First-principles data

With r2SCAN, we obtain for Fe$_{3}$Mg$_{2}$N$_{8}$Si$_{3}$ (C2) (remark: the magnetic order is undecided) a magnetic moment of 4.0 μB/formula unit.

Calculations on MgSm2Y (P4mm) with LDA (VWN) (remark: another spin order may be lower) yield a magnetic moment of 12.86 μB/formula unit.